DFT results

CuHgSi3As5 [P1] by DFT (r2SCAN) → unit-cell volume 218.8 Å³, number of atoms in the cell 10
Cu3Si (tricopper silicide) [Pmmn] by DFT (r2SCAN) → unit-cell volume 93.12 Å³, number of formula units Z 2
PbZrF6 [Cmme] by DFT (PBEsol) → unit-cell volume 447.5 Å³, number of formula units Z 4
Cd2HgS3 [P3m1] by DFT (LDA) → unit-cell volume (Z = 1) 144.4 Å³
ZrTiSe2S2 [P2/m] by DFT (LDA) → unit-cell volume 123.0 Å³, number of atoms in the cell 6, volume per atom 20.49 Å³
NaYIn2Cl6 [R3] by optB88-vdW → unit-cell volume (hexagonal axes, 30 atoms) 845.1 Å³
Fe3Cd [Pm-3n] by DFT (PBEsol) → unit-cell volume (Z = 2) 105.5 Å³
γ-gallium selenide [R3m] by MACE-MPA-0+D3(BJ) (machine-learned potential) → unit-cell volume (hexagonal axes) 295.0 Å³, number of atoms in the cell 12